Computed values

ZrPdCuAl [F-43m] by r2SCAN meta-GGA => electrons per atom (filled shells, Zr 4d) 3.2, band centre from the Fermi level (filled shells, Zr 4d) -2.56 eV, electrons per atom (filled shells, Pd 4d) 9.2, band centre from the Fermi level (filled shells, Pd 4d) -3.84 eV, electrons per atom (filled shells, Cu 3d) 9.7, band centre from the Fermi level (filled shells, Cu 3d) -3.27 eV
La2PtZnIn [P21/m] by r2SCAN meta-GGA => unscreened plasma energy of free electrons 2.43 eV, least unscreened plasma energy over polarisations 2.07 eV, lowest plasmon 12.14 eV, plasmonic quality −ε1/ε2 at 633 nm 0.06, sunlight absorbed by an opaque piece 43 %, daylight through a 10 nm film 26 %